Simulation summary

With r2SCAN + SOC, we obtain for hole carriers in triclinic Rb2AgPS4 (P-1) a Seebeck coefficient at 600 K (doping 1e+18 per cm³) of 746 μV/K, a Seebeck coefficient at 600 K (doping 1e+19 per cm³) of 548 μV/K, a Seebeck coefficient at 600 K (doping 1e+20 per cm³) of 350 μV/K and a Seebeck coefficient at 600 K (doping 1e+21 per cm³) of 155 μV/K.
With HSE06 + SOC, we obtain for hole carriers in cubic ZrIrBi (F-43m) a Seebeck coefficient at 600 K (doping 1e+18 per cm³) of 580 μV/K, a Seebeck coefficient at 600 K (doping 1e+19 per cm³) of 384 μV/K, a Seebeck coefficient at 600 K (doping 1e+20 per cm³) of 200 μV/K and a Seebeck coefficient at 600 K (doping 1e+21 per cm³) of 92 μV/K.
With HSE06 + SOC, we obtain for mobile electrons in orthorhombic Cs2S3 (Cmc2_1) a Seebeck coefficient at 600 K (doping 1e+18 per cm³) of -570 μV/K, a Seebeck coefficient at 600 K (doping 1e+19 per cm³) of -373 μV/K, a Seebeck coefficient at 600 K (doping 1e+20 per cm³) of -186 μV/K and a Seebeck coefficient at 600 K (doping 1e+21 per cm³) of -53 μV/K.
With HSE06 + SOC, we obtain for hole carriers in monoclinic La2Be2O5 (C2/c) a Seebeck coefficient at 600 K (doping 1e+18 per cm³) of 716 μV/K, a Seebeck coefficient at 600 K (doping 1e+19 per cm³) of 518 μV/K, a Seebeck coefficient at 600 K (doping 1e+20 per cm³) of 323 μV/K and a Seebeck coefficient at 600 K (doping 1e+21 per cm³) of 148 μV/K.
Calculations on hole carriers in rhombohedral BiInS2 (R-3m) with r2SCAN + SOC (remark: The undoped crystal's own electrons and holes change the coefficient by 10 μV/K or more up to 10²¹ per cm³ at 300 K, up to 10²¹ at 600 K and up to 10²¹ at 900 K, and the second set's often at heavier doping and lower temperature too. Those values, of which some even have their sign reversed, hang on the overlap, and on giving electrons and holes the same relaxation time. r2SCAN can close a real gap. HSE06 gives these bands no gap) yield a Seebeck coefficient at 600 K (doping 1e+18 per cm³) of -3 μV/K, a Seebeck coefficient at 600 K (doping 1e+19 per cm³) of -3 μV/K, a Seebeck coefficient at 600 K (doping 1e+20 per cm³) of -3 μV/K and a Seebeck coefficient at 600 K (doping 1e+21 per cm³) of -4 μV/K.
With r2SCAN + SOC, we obtain for hole carriers in beta-KBiS2 (remark: The undoped crystal's own electrons and holes change the coefficient by 10 μV/K or more up to 10¹⁸ per cm³ at 900 K, and the second set's often at heavier doping and lower temperature too. Those values hang on the gap, and on giving electrons and holes the same relaxation time. r2SCAN usually makes a gap too narrow. HSE06 gives these bands a gap of 1.54 eV) a Seebeck coefficient at 600 K (doping 1e+18 per cm³) of 842 μV/K, a Seebeck coefficient at 600 K (doping 1e+19 per cm³) of 644 μV/K, a Seebeck coefficient at 600 K (doping 1e+20 per cm³) of 445 μV/K and a Seebeck coefficient at 600 K (doping 1e+21 per cm³) of 245 μV/K.
Calculations on hole carriers in monoclinic La4PdO7 (C2/m) with r2SCAN + SOC (remark: The undoped crystal's own electrons and holes change the coefficient by 10 μV/K or more up to 10¹⁸ per cm³ at 600 K and up to 10²⁰ at 900 K, and the second set's often at heavier doping and lower temperature too. Those values, of which some even have their sign reversed, hang on the gap, and on giving electrons and holes the same relaxation time. r2SCAN usually makes a gap too narrow. HSE06 gives these bands a gap of 2.17 eV) yield a Seebeck coefficient at 600 K (doping 1e+18 per cm³) of 250 μV/K, a Seebeck coefficient at 600 K (doping 1e+19 per cm³) of 534 μV/K, a Seebeck coefficient at 600 K (doping 1e+20 per cm³) of 344 μV/K and a Seebeck coefficient at 600 K (doping 1e+21 per cm³) of 144 μV/K.
With HSE06, we obtain for hole carriers in NdAlO3 perovskite (R-3c) a Seebeck coefficient at 600 K (doping 1e+18 per cm³) of 802 μV/K, a Seebeck coefficient at 600 K (doping 1e+19 per cm³) of 604 μV/K, a Seebeck coefficient at 600 K (doping 1e+20 per cm³) of 407 μV/K and a Seebeck coefficient at 600 K (doping 1e+21 per cm³) of 217 μV/K.
With r2SCAN + SOC, we obtain for electrons in Sr3TiO5 (I4/mcm) a Seebeck coefficient at 600 K (doping 1e+18 per cm³) of -700 μV/K, a Seebeck coefficient at 600 K (doping 1e+19 per cm³) of -502 μV/K, a Seebeck coefficient at 600 K (doping 1e+20 per cm³) of -307 μV/K and a Seebeck coefficient at 600 K (doping 1e+21 per cm³) of -134 μV/K.
With HSE06 + SOC, we obtain for mobile electrons in scheelite-type CaMoO4 a Seebeck coefficient at 600 K (doping 1e+18 per cm³) of -713 μV/K, a Seebeck coefficient at 600 K (doping 1e+19 per cm³) of -515 μV/K, a Seebeck coefficient at 600 K (doping 1e+20 per cm³) of -319 μV/K and a Seebeck coefficient at 600 K (doping 1e+21 per cm³) of -138 μV/K.
With r2SCAN + SOC, we obtain for holes in C4H14F5N2Sc (Ibam) (remark: The holes are so heavy that they may hop rather than move in bands, which the calculation assumes) a Seebeck coefficient at 600 K (doping 1e+18 per cm³) of 807 μV/K, a Seebeck coefficient at 600 K (doping 1e+19 per cm³) of 609 μV/K, a Seebeck coefficient at 600 K (doping 1e+20 per cm³) of 410 μV/K and a Seebeck coefficient at 600 K (doping 1e+21 per cm³) of 211 μV/K.
Calculations on electrons in HfRh3B (Pm-3m) with HSE06 + SOC yield a Seebeck coefficient at 600 K (doping 1e+20 per cm³) of -94 μV/K.
Calculations on electrons in Ca(AsF6)2 (P-4m2) with HSE06 + SOC yield a Seebeck coefficient at 600 K (doping 1e+18 per cm³) of -552 μV/K, a Seebeck coefficient at 600 K (doping 1e+19 per cm³) of -356 μV/K, a Seebeck coefficient at 600 K (doping 1e+20 per cm³) of -171 μV/K and a Seebeck coefficient at 600 K (doping 1e+21 per cm³) of -46 μV/K.
With r2SCAN + SOC, we obtain for hole carriers in monoclinic C12H24CaCl2N6O7 (C2) a Seebeck coefficient at 600 K (doping 1e+18 per cm³) of 752 μV/K, a Seebeck coefficient at 600 K (doping 1e+19 per cm³) of 554 μV/K, a Seebeck coefficient at 600 K (doping 1e+20 per cm³) of 354 μV/K and a Seebeck coefficient at 600 K (doping 1e+21 per cm³) of 145 μV/K.
Calculations on mobile electrons in monoclinic Bi2(SeO3)3 (P2_1/c) with r2SCAN + SOC yield a Seebeck coefficient at 600 K (doping 1e+18 per cm³) of -665 μV/K, a Seebeck coefficient at 600 K (doping 1e+19 per cm³) of -467 μV/K, a Seebeck coefficient at 600 K (doping 1e+20 per cm³) of -267 μV/K and a Seebeck coefficient at 600 K (doping 1e+21 per cm³) of -59 μV/K.
With HSE06 + SOC, we obtain for hole carriers in monoclinic RbLu(SO4)2 (P2/c) (remark: The holes are so heavy that they may hop rather than move in bands, which the calculation assumes) a Seebeck coefficient at 600 K (doping 1e+18 per cm³) of 851 μV/K, a Seebeck coefficient at 600 K (doping 1e+19 per cm³) of 653 μV/K, a Seebeck coefficient at 600 K (doping 1e+20 per cm³) of 454 μV/K and a Seebeck coefficient at 600 K (doping 1e+21 per cm³) of 257 μV/K.
With HSE06 + SOC, we obtain for hole carriers in monoclinic Au3P11 (Cm) a Seebeck coefficient at 600 K (doping 1e+18 per cm³) of 444 μV/K, a Seebeck coefficient at 600 K (doping 1e+19 per cm³) of 251 μV/K and a Seebeck coefficient at 600 K (doping 1e+20 per cm³) of 97 μV/K.
With HSE06 + SOC, we obtain for mobile electrons in tetragonal InO (I4/mmm) a Seebeck coefficient at 600 K (doping 1e+18 per cm³) of -374 μV/K, a Seebeck coefficient at 600 K (doping 1e+19 per cm³) of -187 μV/K and a Seebeck coefficient at 600 K (doping 1e+20 per cm³) of -58 μV/K.
With HSE06 + SOC, we obtain for mobile electrons in HP-KB3O5 a Seebeck coefficient at 600 K (doping 1e+18 per cm³) of -529 μV/K, a Seebeck coefficient at 600 K (doping 1e+19 per cm³) of -332 μV/K and a Seebeck coefficient at 600 K (doping 1e+20 per cm³) of -152 μV/K.
With HSE06 + SOC, we obtain for hole carriers in rhombohedral LiYS2 (R-3m) a Seebeck coefficient at 600 K (doping 1e+18 per cm³) of 642 μV/K, a Seebeck coefficient at 600 K (doping 1e+19 per cm³) of 444 μV/K, a Seebeck coefficient at 600 K (doping 1e+20 per cm³) of 249 μV/K and a Seebeck coefficient at 600 K (doping 1e+21 per cm³) of 102 μV/K.
Calculations on hole carriers in hexagonal GeNb3S6 (P6_3/mcm) with r2SCAN + SOC (remark: The undoped crystal's own electrons and holes change the coefficient by 10 μV/K or more up to 10²¹ per cm³ at 300 K, up to 10²¹ at 600 K and up to 10²¹ at 900 K, and the second set's often at heavier doping and lower temperature too. Those values hang on the overlap, and on giving electrons and holes the same relaxation time. r2SCAN can close a real gap. HSE06 gives these bands no gap) yield a Seebeck coefficient at 600 K (doping 1e+18 per cm³) of 26 μV/K, a Seebeck coefficient at 600 K (doping 1e+19 per cm³) of 26 μV/K, a Seebeck coefficient at 600 K (doping 1e+20 per cm³) of 26 μV/K and a Seebeck coefficient at 600 K (doping 1e+21 per cm³) of 22 μV/K.
Calculations on hole carriers in monoclinic Bi3SbSe6 (P2_1/m) with r2SCAN + SOC (remark: The undoped crystal's own electrons and holes change the coefficient by 10 μV/K or more up to 10¹⁸ per cm³ at 600 K and up to 10¹⁹ at 900 K, and the second set's often at heavier doping and lower temperature too. Those values, of which some even have their sign reversed, hang on the gap, and on giving electrons and holes the same relaxation time. r2SCAN usually makes a gap too narrow. HSE06 gives these bands a gap of 0.86 eV) yield a Seebeck coefficient at 600 K (doping 1e+18 per cm³) of 459 μV/K, a Seebeck coefficient at 600 K (doping 1e+19 per cm³) of 474 μV/K, a Seebeck coefficient at 600 K (doping 1e+20 per cm³) of 281 μV/K and a Seebeck coefficient at 600 K (doping 1e+21 per cm³) of 109 μV/K.
With r2SCAN + SOC, we obtain for electrons in Sr3SnSe4 (P4/mmm) (remark: The undoped crystal's own electrons and holes change the coefficient by 10 μV/K or more up to 10¹⁸ per cm³ at 900 K, and the second set's often at heavier doping and lower temperature too. Those values hang on the gap, and on giving electrons and holes the same relaxation time. r2SCAN usually makes a gap too narrow. HSE06 gives these bands a gap of 0.96 eV) a Seebeck coefficient at 600 K (doping 1e+18 per cm³) of -485 μV/K, a Seebeck coefficient at 600 K (doping 1e+19 per cm³) of -289 μV/K and a Seebeck coefficient at 600 K (doping 1e+20 per cm³) of -108 μV/K.
With r2SCAN + SOC, we obtain for holes in PtO (P42/mmc) (remark: The undoped crystal's own electrons and holes change the coefficient by 10 μV/K or more up to 10²⁰ per cm³ at 300 K, up to 10²¹ at 600 K and up to 10²¹ at 900 K, and the second set's often at heavier doping and lower temperature too. Those values hang on the overlap, and on giving electrons and holes the same relaxation time. r2SCAN can close a real gap) a Seebeck coefficient at 600 K (doping 1e+18 per cm³) of 50 μV/K, a Seebeck coefficient at 600 K (doping 1e+19 per cm³) of 52 μV/K, a Seebeck coefficient at 600 K (doping 1e+20 per cm³) of 72 μV/K and a Seebeck coefficient at 600 K (doping 1e+21 per cm³) of 125 μV/K.
Calculations on hole carriers in monoclinic BaSrGaGeN (P2_1/m) with HSE06 + SOC yield a Seebeck coefficient at 600 K (doping 1e+18 per cm³) of 256 μV/K, a Seebeck coefficient at 600 K (doping 1e+19 per cm³) of 337 μV/K, a Seebeck coefficient at 600 K (doping 1e+20 per cm³) of 165 μV/K and a Seebeck coefficient at 600 K (doping 1e+21 per cm³) of 31 μV/K.
Calculations on holes in WSe2 (P-6m2) with r2SCAN + SOC (remark: The undoped crystal's own electrons and holes change the coefficient by 10 μV/K or more up to 10¹⁸ per cm³ at 900 K, and the second set's often at heavier doping and lower temperature too. Those values hang on the gap, and on giving electrons and holes the same relaxation time. r2SCAN usually makes a gap too narrow. HSE06 gives these bands a gap of 1.42 eV) yield a Seebeck coefficient at 600 K (doping 1e+18 per cm³) of 613 μV/K, a Seebeck coefficient at 600 K (doping 1e+19 per cm³) of 417 μV/K, a Seebeck coefficient at 600 K (doping 1e+20 per cm³) of 233 μV/K and a Seebeck coefficient at 600 K (doping 1e+21 per cm³) of 76 μV/K.
With HSE06 + SOC, we obtain for mobile electrons in triclinic Na4P4O12·4H2O (P-1) a Seebeck coefficient at 600 K (doping 1e+18 per cm³) of -504 μV/K, a Seebeck coefficient at 600 K (doping 1e+19 per cm³) of -308 μV/K and a Seebeck coefficient at 600 K (doping 1e+20 per cm³) of -131 μV/K.
Calculations on mobile electrons in monoclinic CoSb2 with r2SCAN + SOC (remark: The undoped crystal's own electrons and holes change the coefficient by 10 μV/K or more up to 10²¹ per cm³ at 300 K, up to 10²¹ at 600 K and up to 10²¹ at 900 K, and the second set's often at heavier doping and lower temperature too. Those values, of which some even have their sign reversed, hang on the overlap, and on giving electrons and holes the same relaxation time. HSE06 gives these bands no gap) yield a Seebeck coefficient at 600 K (doping 1e+18 per cm³) of -1 μV/K, a Seebeck coefficient at 600 K (doping 1e+19 per cm³) of -3 μV/K, a Seebeck coefficient at 600 K (doping 1e+20 per cm³) of -23 μV/K and a Seebeck coefficient at 600 K (doping 1e+21 per cm³) of -96 μV/K.
With HSE06 + SOC, we obtain for hole carriers in B8 BaO a Seebeck coefficient at 600 K (doping 1e+18 per cm³) of 799 μV/K, a Seebeck coefficient at 600 K (doping 1e+19 per cm³) of 601 μV/K, a Seebeck coefficient at 600 K (doping 1e+20 per cm³) of 404 μV/K and a Seebeck coefficient at 600 K (doping 1e+21 per cm³) of 220 μV/K.
With r2SCAN + SOC, we obtain for hole carriers in monoclinic Cu2SiS3 a Seebeck coefficient at 600 K (doping 1e+18 per cm³) of 736 μV/K, a Seebeck coefficient at 600 K (doping 1e+19 per cm³) of 538 μV/K, a Seebeck coefficient at 600 K (doping 1e+20 per cm³) of 342 μV/K and a Seebeck coefficient at 600 K (doping 1e+21 per cm³) of 160 μV/K.
With HSE06 + SOC, we obtain for electrons in ZrO2 (Pca21) a Seebeck coefficient at 600 K (doping 1e+18 per cm³) of -816 μV/K, a Seebeck coefficient at 600 K (doping 1e+19 per cm³) of -617 μV/K, a Seebeck coefficient at 600 K (doping 1e+20 per cm³) of -419 μV/K and a Seebeck coefficient at 600 K (doping 1e+21 per cm³) of -224 μV/K.
Calculations on mobile electrons in cubic DyCu4In (F-43m) with r2SCAN + SOC (remark: The undoped crystal's own electrons and holes change the coefficient by 10 μV/K or more up to 10²⁰ per cm³ at 300 K, up to 10²⁰ at 600 K and up to 10²⁰ at 900 K, and the second set's often at heavier doping and lower temperature too. Those values, of which some even have their sign reversed, hang on the overlap, and on giving electrons and holes the same relaxation time. r2SCAN can close a real gap. In the DFT code and without spin-orbit coupling, HSE06 gives these bands no gap) yield a Seebeck coefficient at 600 K (doping 1e+18 per cm³) of 13 μV/K, a Seebeck coefficient at 600 K (doping 1e+19 per cm³) of 10 μV/K, a Seebeck coefficient at 600 K (doping 1e+20 per cm³) of -15 μV/K and a Seebeck coefficient at 600 K (doping 1e+21 per cm³) of -53 μV/K.